CsY$_{3}$Te$_{4}$ [R$\bar{3}$m, No. 166], (0001)-oriented surface; DFT (PBEsol); surface formation energy 0.33 J/m²
Ti$_{4}$CrCuGe$_{5}$ [I222, No. 23], (110)-oriented surface; DFT (r2SCAN); surface formation energy 1.16 J/m²
MnFe [P$\bar{3}$m1, No. 164], (10$\bar{1}$0)-oriented surface, 4.2 Å film; MEAM (force field); surface formation energy 1.75 J/m²
CdIn$_{2}$GeN$_{4}$ [Pmn2$_{1}$, No. 31], (120)-oriented surface; r²SCAN+rVV10; surface formation energy 1.69 J/m²
ordered CdSiAs$_{0.5}$P$_{1.5}$ [C2, No. 5], (11$\bar{1}$)-oriented surface; DFT (r2SCAN); surface formation energy 0.76 J/m²
Cu$_{2}$ZnGeTe$_{2}$S$_{2}$ [C2, No. 5], (31$\bar{1}$)-oriented surface; r²SCAN+rVV10 (remark: may be polar); surface formation energy 0.58 J/m²
Mg3Y2Au4 [P-3m1], (0001) surface, 9.5 Å film; hybrid DFT (HSE06) (remark: doubtful: it includes the strain energy of another functional's geometry); surface formation energy 0.72 J/m²
RbNbSe3 [P212121], (111) surface; r²SCAN+rVV10 (remark: perhaps lowered by a distortion); surface formation energy 0.39 J/m²
Sr$_{3}$LaCu$_{2}$Al$_{2}$O$_{10}$ [P2$_{1}$, No. 4], (10$\bar{1}$)-oriented surface; DFT (r2SCAN); surface formation energy 1.21 J/m²
TaMo [C2/m], (010) surface, 9.0 Å film; r²SCAN+SOC (remark: doubtful: it includes the strain energy of another functional's geometry); surface formation energy 2.89 J/m²
Sr$_{6}$Sn$_{2}$O [P2$_{1}$/c, No. 14], (10$\bar{1}$)-oriented surface; DFT (r2SCAN); surface formation energy 0.51 J/m²
Ga$_{4}$TiO$_{8}$ [C2/m, No. 12], (20$\bar{1}$)-oriented surface; DFT (r2SCAN); surface formation energy 0.85 J/m²